{"formula": "Au/β-Ga2O3 (010) interface", "xc": "r2SCAN with HSE06 band edges", "remark": "this method failed its lab check", "n-SBH [eV]": 1.45, "p-SBH [eV]": 2.74, "experiment": "Au on Ga2O3 (β): Schottky barrier for electrons 1.1 eV (n-type, e-beam evaporated contact, ideality factor 1.08, I-V)"}
{"formula": "Ti3GeO8", "sg": "Immm, #71", "xc": "hybrid DFT (HSE06)", "calculated E_gap [eV]": 3.08}
{"formula": "ZnAuCs2O", "sg": "P21/m, #11", "xc": "r2SCAN+rVV10", "interband imaginary permittivity ε″ at 3 eV": 4.8, "interband imaginary permittivity ε″ at 5 eV": 3.3}
{"formula": "InBaBrCl2", "sg": "P21/m, #11", "xc": "r2SCAN+rVV10 shifted to the HSE06 gap", "n (E ∥ b, λ = 589 nm)": 2.01, "principal refractive index at 589 nm (axis inclined 24° to c)": 2.01, "index of refraction at 28° to the a-axis for a wavelength of 589 nm": 2.05}
{"formula": "BiMgBaF", "sg": "P4/nmm, #129", "case": "copper substituting for magnesium", "xc": "r2SCAN+rVV10, against HSE06's band edges", "acceptor ionization energy [eV]": 0.25, "depth of the defect's deepest level from the nearer band edge [eV]": 0.25}
{"formula": "NiSi2(110) contact to Si(110) with carbon substituted for silicon at the interface", "case": "1.59×10¹⁴ atoms/cm²", "xc": "DFT (r2SCAN)", "remark": "another sort of site lies lower; an idealized interface; this method failed its lab check", "electron Schottky barrier height [eV]": 0.37, "SBH for holes [eV]": 0.41}
{"formula": "Si5CSn4", "sg": "R3m, #160", "xc": "DFT (r2SCAN)", "a [Å]": 4.040, "cell length c [Å]": 49.86, "density [g cm⁻³]": 4.434, "average nearest-neighbour interatomic distance [Å]": 2.407, "distance from carbon to the closest atom in its first coordination shell [Å]": 2.211, "maximum distance from C to its first-shell neighbors [Å]": 2.413}
{"formula": "orthorhombic Bi2MoO6 (100)/mullite-type Bi2Al4O9 (100)", "xc": "r2SCAN+rVV10 with HSE06 band edges", "valence-band edge of Bi2MoO6 above that of Bi2Al4O9 [eV]": -0.489, "conduction-band edge of Bi2MoO6 above that of Bi2Al4O9 [eV]": -1.30}